[r2SCAN] lithium palladium oxide Li2PdO3 in C2/m, monoclinic: magnetic moment per formula unit = 0.00 μB
[r2SCAN] Mg-Cr-Sn compound MgCrSn4 in I4/mcm, tetragonal: magnetic moment per formula unit = 0.00 μB
[PBE0] La2Si3O9 in P6_3/m, hexagonal: magnetic moment per formula unit = 0.00 μB
[r2SCAN] calcium molybdenum oxide Ca2Mo3O8 in P6_3mc, hexagonal: magnetic moment per formula unit = 0.00 μB
[PBEsol] chromium niobium carbide Cr2Nb2C3 in I4/mmm, tetragonal (remark: another spin order may be lower): magnetic moment per formula unit = 1.07 μB
[r2SCAN] Ni-Rh-Pt compound Ni3RhPt2 in P4/mmm, tetragonal: magnetic moment per formula unit = 4.43 μB
[r2SCAN+rVV10] GeBPO5 in P2_1/c, monoclinic: magnetic moment per formula unit = 0.00 μB
[r2SCAN] cesium silver sulfide CsAg2S2 in I4/mmm, tetragonal: magnetic moment per formula unit = 0.00 μB
[r2SCAN+rVV10] NbO2Br in Pbcm, orthorhombic: magnetic moment per formula unit = 0.00 μB
[r2SCAN] Al8SbP7 in F-43m, cubic: magnetic moment per formula unit = 0.00 μB
[r2SCAN] molybdenum osmium boride MoOs2B in P-6m2, hexagonal: magnetic moment per formula unit = 0.00 μB
[PBE] Pd-Ni-Cu-Ga compound Pd4Ni3Cu6Ga in R3, rhombohedral: magnetic moment per formula unit = 0.00 μB
[r2SCAN] PbPd3O6 in Cmmm (remark: the magnetic order is undecided): magnetic moment per formula unit = 0.52 μB
[r2SCAN] strontium copper chromium fluoride Sr2CuCrF9 in P2_1, monoclinic (remark: another spin order may be lower): magnetic moment per formula unit = 2.00 μB
[PBE+U] barium molybdenum vanadium oxide Ba5MoV4O15 in Cmmm, orthorhombic (remark: another spin order may be lower): magnetic moment per formula unit = 6.0 μB
[HSE06] MoMn3Ge2C2 in P3m1 (remark: doubtful: the cell isn't fully relaxed; another spin order may be lower): magnetic moment per formula unit = 10.23 μB
[r2SCAN+U] Li4FeSi2O7 in Cc, monoclinic (remark: the magnetic order is undecided): magnetic moment per formula unit = 4.00 μB
[r2SCANh] Sr16Ca7AlNbW7O48 in P1, triclinic: magnetic moment per formula unit = 0.00 μB
[PBE] K2LiSbS3 in Cc, monoclinic: magnetic moment per formula unit = 0.00 μB
[r2SCAN+U+rVV10] rubidium lead nickel chloride Rb2PbNiCl6 in Fm-3m, cubic: magnetic moment per formula unit = 0.00 μB
[PBEsol] Cr3MoFeCoB4 in Pm (remark: another spin order may be lower): magnetic moment per formula unit = 2.26 μB
[PBEsol] barium cobalt niobium oxide Ba2CoNbO6 in Fm-3m, cubic: magnetic moment per formula unit = 0.00 μB
[BEEF-vdW] Nb-Mn-Ru compound NbMnRu2 in C2/m, monoclinic (remark: another spin order may be lower): magnetic moment per formula unit = 3.80 μB
[r2SCAN] GdB2C in P4_2/mbc, tetragonal (remark: the magnetic order is undecided): magnetic moment per formula unit = 0.00 μB
[r2SCAN] NiAs-type BeTe: magnetic moment per formula unit = 0.00 μB
[r2SCAN] zirconium nickel arsenide Zr3Ni4As4 in Immm, orthorhombic: magnetic moment per formula unit = 0.00 μB
[r2SCAN] Y-Ru-Ga compound Y8RuGa2 in C2/m, monoclinic: magnetic moment per formula unit = 1.23 μB
[r2SCAN+rVV10] AlSeBr in Pnma, orthorhombic: magnetic moment per formula unit = 0.00 μB
[r2SCAN] rubidium mercury fluoride RbHgF4 in I4_1/a, tetragonal: magnetic moment per formula unit = 0.00 μB
[PBE] VZrCN in P3m1 (remark: another spin order may be lower): magnetic moment per formula unit = 0.55 μB
[PBEsol] manganese iron rhodium silicide Mn4Fe7RhSi4 in P-43m, cubic (remark: another spin order may be lower): magnetic moment per formula unit = 13.01 μB
[r2SCAN] Sc4Pt7Ga6 in R3m: magnetic moment per formula unit = 0.00 μB